Calculated properties

Compound	Space group	Case	Method	Remark	Result
Cs2Pb2BrCl5	Amm2	-	r2SCAN shifted to the HSE06 gap+SOC	-	refractive index in the long-wavelength limit 1.99; optical dielectric constant 3.96; 589 nm refractive index 2.14; long-wavelength refractive-index anisotropy 0.075; 589 nm birefringence 0.131; photon energy hν at the 1 per micron onset of direct absorption 1.87 eV
Gd2H2I3Br	P3m1	-	r2SCAN+rVV10	-	magnitude of the Gd spin magnetic moment with spin-orbit coupling 6.86 Bohr magnetons
gadolinium dichloride	P63/mmc	-	r2SCAN+rVV10	-	exfoliation energy 13.2 meV/Å²; exfoliation energy without dispersion correction 1.91 meV/Å²
SrSbS2I	P21/m	-	r2SCAN+rVV10	-	m_e* along b 0.14 m₀; m_e* at 12° from c 1.3 m₀; effective electron mass at 12° to the a* axis 4.0 m₀
Ge/Si0.625Ge0.375 on Si0.1875Ge0.8125(110)	-	-	HSE06+SOC	-	conduction band offset E_c(Si0.625Ge0.375) − E_c(Ge) -0.209 eV; valence band offset E_v(Ge) − E_v(Si0.625Ge0.375) 0.468 eV; calculated band gap E_g of Ge 0.662 eV; calculated band gap E_g of Si0.625Ge0.375 0.922 eV
Ga5N2P2As	C2221	-	DFT-r2SCAN	-	formation energy from the elements -0.36 eV atom⁻¹
TaMo3	P2/m	-	PBEsol+DMFT	-	largest long-lived d-shell local moment in the paramagnetic state 0.000 Bohr magnetons; instantaneous d-shell moment (maximum over sites) 1.746 Bohr magnetons; effective mass enhancement 1.074
bixbyite In2O3	Ia-3	Ga on In's site next to interstitial O	DFT-HSE06	Ga_In–O_i(-2) is lower with its parts further apart; at or just beyond a band edge in HSE06	(2-/0) defect level above the top of the valence band 2.79 eV; (2-/0) defect level below the bottom of the conduction band -0.19 eV
a-Al0.8Tm0.2O1.5–GaAs interface	-	-	r2SCAN with hybrid band edges	a learned potential made the glass; this method failed its lab check; 4f levels left out	conduction band offset E_c(Al0.8Tm0.2O1.5) − E_c(GaAs) 2.461 eV; valence band offset E_v(GaAs) − E_v(Al0.8Tm0.2O1.5) 3.223 eV
double perovskite Ca2ScTaO6	-	negative charge carriers (e⁻)	r2SCAN+SOC	-	S (300 K, doping 1e+18 cm⁻³) -500 uV/K; S (300 K, doping 1e+19 cm⁻³) -307 uV/K; S (300 K, doping 1e+20 cm⁻³) -154 uV/K; S (300 K, doping 1e+21 cm⁻³) -85 uV/K
CsRbAgBi	P21/m	-	r2SCAN+rVV10 shifted to the HSE06 gap	-	refractive index at 589 nm for light polarized at 31° to a 3.17; real part of the refractive index for E ∥ b at 589 nm 4.23; refractive index (589 nm, 48° from c) 4.29
Sr2RhCu3Ge4	P-4m2	-	DFT-r2SCAN	-	D(E_F) 0.47 per eV per atom